First-principles data

| compound | space group | case | functional | remark | result |
|---|---|---|---|---|---|
| RbGaCr2O8 | C2/m | interstitial Ga | r²SCAN with HSE06 band edges | - | transition level above valence band (+3/+2) 0.87 eV; transition level below conduction band (+3/+2) 2.89 eV; transition level above valence band (+2/+1) 2.56 eV; transition level below conduction band (+2/+1) 1.20 eV; transition level above valence band (+1/0) 2.63 eV; transition level below conduction band (+1/0) 1.13 eV |
| ScWN3 | R3c | interstitial N | DD-RSH-CAM | further charges may be stable | transition level above valence band (+5/+1) 1.75 eV; transition level below conduction band (+5/+1) 0.64 eV; transition level above valence band (+1/-1) 1.87 eV; transition level below conduction band (+1/-1) 0.52 eV |
| 4H-SiC | P63mc | Cl on C's site | DFT-r2SCAN | - | transition level above valence band (+3/+2) 1.32 eV; transition level above valence band (+2/+1) 1.77 eV; transition level above valence band (+1/0) 2.04 eV; transition level above valence band (0/-1) 2.40 eV |
| lithium orthoborate | P21/c | substitutional Zn impurity at the Li site, Wyck. 4e, frac. coords [0.22, 0.02, 0.89] | DFT-HSE06 | - | transition level above valence band (+1/-1) 5.35 eV; transition level below conduction band (+1/-1) 1.92 eV; transition level above valence band (-1/-3) 6.75 eV; transition level below conduction band (-1/-3) 0.52 eV |
| Ba2ZnN2 | I4/mmm | substitutional Pm impurity at the Ba site | r²SCAN with HSE06 band edges | further charges may be stable; 4f levels left out | transition level above valence band (+1/0) 1.26 eV; transition level below conduction band (+1/0) 0.01 eV |
| NdPS | Pnma | Cl on S's site, site 4c at 0.48 0.25 0.69 | r²SCAN with HSE06 band edges | 4f levels left out | transition level above valence band (+1/0) 0.75 eV; transition level below conduction band (+1/0) 0.02 eV |
| devitrite (Na2Ca3Si6O16) | - | substitutional N impurity at the O site, site multiplicity 2, Wyckoff letter i, coordinates 0.28, 0.02, 0.54 | r²SCAN with HSE06 band edges | - | transition level above valence band (0/-1) 2.43 eV; transition level below conduction band (0/-1) 3.66 eV |
| ordered Sb2Se2.25S0.75 | P-1 | vacant Se site, site multiplicity 2, Wyckoff letter i, coordinates 0.02, 0.31, 0.79 | DFT-HSE06 | further charges may be stable | transition level above valence band (+2/0) 0.90 eV; transition level below conduction band (+2/0) 0.58 eV |
| MgCd2S3 | Imm2 | Tb on Cd's site | DFT-HSE06 | 4f levels left out | transition level above valence band (+1/0) 2.73 eV; transition level below conduction band (+1/0) 0.05 eV |
| stannite-type Cu2HgSnS4 | - | substitutional Gd impurity at the Hg site | r²SCAN with HSE06 band edges | further charges may be stable; 4f levels left out | transition level above valence band (+1/0) 0.69 eV; transition level below conduction band (+1/0) 0.00 eV |
| amorphous TiO2 | - | Eu on Ti's site, mean over sites | DFT-HSE06 | this method failed its lab check; a learned potential made the glass | transition level above valence band (0/-1) 1.12 eV; transition level below conduction band (0/-1) 3.12 eV; transition level above valence band (-1/-2) 3.75 eV; transition level below conduction band (-1/-2) 0.49 eV |
| C4H6N8S2 | P21/c | O on N's site, site 4e at 0.07 0.72 0.49 | DFT-HSE06 | - | transition level above valence band (+1/0) 0.93 eV; transition level below conduction band (+1/0) 3.63 eV; transition level above valence band (0/-1) 2.93 eV; transition level below conduction band (0/-1) 1.63 eV |
| amorphous La2Si2O7 | - | interstitial K, mean over sites | DFT-r2SCAN | the same calculation in HSE06 failed its lab check; a learned potential made the glass | transition level above valence band (+1/0) 4.10 eV |
| karrooite (magnesium dititanate) | - | H in an interstitial position | DD-RSH-CAM | further charges may be stable | transition level above valence band (+1/0) 4.21 eV |
| hexagonal GaTe | P63/mmc | Te vacancy | DFT-HSE06 | - | transition level above valence band (0/-1) 0.55 eV; transition level below conduction band (0/-1) 0.34 eV; transition level above valence band (-1/-2) 0.83 eV; transition level below conduction band (-1/-2) 0.07 eV |
| Mg3WO6 | R-3 | vacant W site, at (0, 0, 0.5) on the 3b Wyckoff position | DFT-HSE06 | - | transition level above valence band (+4/+3) 1.22 eV; transition level below conduction band (+4/+3) 3.59 eV; transition level above valence band (-2/-5) 3.35 eV; transition level below conduction band (-2/-5) 1.46 eV; transition level above valence band (-5/-6) 4.04 eV; transition level below conduction band (-5/-6) 0.77 eV |
| BaY2Te4 | Pnma | substitutional N impurity at the Te site, Wyckoff 4c, x = 0.09, y = 0.25, z = 0.58 | DFT-HSE06 | - | transition level above valence band (0/-1) 0.03 eV; transition level below conduction band (0/-1) 1.38 eV |
| ordered MgSnAs1.5P0.5 | C2 | vacant P site | DD-RSH-CAM | - | transition level above valence band (+1/0) 0.81 eV; transition level below conduction band (+1/0) 0.84 eV; transition level above valence band (0/-1) 1.00 eV; transition level below conduction band (0/-1) 0.64 eV |
| Hf3GeO8 | P-43m | Sb on Ge's site | DFT-HSE06 | - | transition level above valence band (+1/-1) 4.19 eV; transition level below conduction band (+1/-1) 1.92 eV |
| Na2HgO2 | I4/mmm | vacant O site | DFT-HSE06 | further charges may be stable | transition level above valence band (+1/0) 1.19 eV; transition level below conduction band (+1/0) 1.77 eV |
| Sr3Ta6Si4O26 | P-62m | vacant Sr site | r²SCAN with HSE06 band edges | - | transition level above valence band (+2/+1) 0.36 eV; transition level below conduction band (+2/+1) 4.35 eV |
| tetragonal strontium stannate | I4/mcm | H in an interstitial position | DD-RSH-CAM | - | transition level above valence band (+1/0) 4.80 eV; transition level below conduction band (+1/0) 0.01 eV |
| thorium oxyselenide | P4/nmm | vacant Se site | DFT-HSE06 | further charges may be stable | transition level above valence band (+2/+1) 1.56 eV; transition level below conduction band (+2/+1) 0.04 eV; transition level above valence band (+1/0) 1.60 eV; transition level below conduction band (+1/0) 0.01 eV |
| potassium metatitanate | Cmcm | O self-interstitial | r²SCAN with HSE06 band edges | further charges may be stable | transition level above valence band (0/-1) 2.98 eV; transition level below conduction band (0/-1) 2.21 eV; transition level above valence band (-1/-2) 3.11 eV; transition level below conduction band (-1/-2) 2.08 eV |